Fe$_4$ScY (space group F-43m) by r²SCAN -> plasma frequency 3.50 eV, rms Fermi velocity 2.57 ×10⁵ m/s, resistivity times mean free path 13.3 ×10⁻¹⁶ Ω m², spin polarisation of current 39 %
AlCuPtHf (space group F-43m) by r²SCAN -> plasma frequency 3.29 eV, rms Fermi velocity 4.42 ×10⁵ m/s, resistivity times mean free path 20.8 ×10⁻¹⁶ Ω m²
ScMn6Ge6 (space group P6/mmm) by r²SCAN -> plasma frequency 2.06 eV, rms Fermi velocity 3.23 ×10⁵ m/s, resistivity times mean free path 39.2 ×10⁻¹⁶ Ω m², lowest plasma frequency 1.29 eV, highest plasma frequency 2.35 eV, resistivity times mean free path along best axis 30.6 ×10⁻¹⁶ Ω m²
NiMnSi (space group P-62m) by r²SCAN -> plasma frequency 2.83 eV, rms Fermi velocity 4.08 ×10⁵ m/s, resistivity times mean free path 29.1 ×10⁻¹⁶ Ω m², lowest plasma frequency 2.43 eV, highest plasma frequency 3.00 eV, resistivity times mean free path along best axis 28.3 ×10⁻¹⁶ Ω m²
Ir$_5$RuV$_2$ (space group Pbam) by r²SCAN -> plasma frequency 4.94 eV, rms Fermi velocity 4.71 ×10⁵ m/s, resistivity times mean free path 10.4 ×10⁻¹⁶ Ω m², lowest plasma frequency 4.82 eV, highest plasma frequency 5.05 eV, resistivity times mean free path along best axis 10.1 ×10⁻¹⁶ Ω m²
Zn$_2$ScSi$_2$ (space group C2/m) by r²SCAN -> plasma frequency 5.04 eV, rms Fermi velocity 8.26 ×10⁵ m/s, resistivity times mean free path 17.4 ×10⁻¹⁶ Ω m², lowest plasma frequency 3.22 eV, highest plasma frequency 7.23 eV, resistivity times mean free path along best axis 9.40 ×10⁻¹⁶ Ω m²
TiAsS (space group Immm) by r²SCAN -> plasma frequency 1.45 eV, rms Fermi velocity 3.10 ×10⁵ m/s, resistivity times mean free path 83.4 ×10⁻¹⁶ Ω m², lowest plasma frequency 0.71 eV, highest plasma frequency 2.20 eV, resistivity times mean free path along best axis 39.1 ×10⁻¹⁶ Ω m²
Pt$_2$Co$_2$Zr$_7$ (space group Imm2) by r²SCAN -> plasma frequency 2.34 eV, rms Fermi velocity 2.04 ×10⁵ m/s, resistivity times mean free path 20.8 ×10⁻¹⁶ Ω m², lowest plasma frequency 1.44 eV, highest plasma frequency 3.39 eV, resistivity times mean free path along best axis 11.1 ×10⁻¹⁶ Ω m²